Calculated properties

r2SCAN meta-GGA run on Ca₃Ga₂Si₄ (C2/m) finished: interband part of Im ε(ω) at a photon energy of 3 eV = 14, interband part of Im ε(ω) at a photon energy of 5 eV = 7.9
r2SCAN+rVV10 run on KPb2Cl6 (P42/mnm) finished: interband part of Im ε(ω) at a photon energy of 3 eV = 0.99, interband part of Im ε(ω) at a photon energy of 5 eV = 3.3
r2SCAN meta-GGA run on Ag₇Zn₂InSb₂ (Cmmm) finished: interband part of Im ε(ω) at a photon energy of 3 eV = 10, interband part of Im ε(ω) at a photon energy of 5 eV = 4.5
r2SCAN meta-GGA run on Nb₂Ru₃Zn (Cmmm) finished: interband part of Im ε(ω) at a photon energy of 3 eV = 32, interband part of Im ε(ω) at a photon energy of 5 eV = 13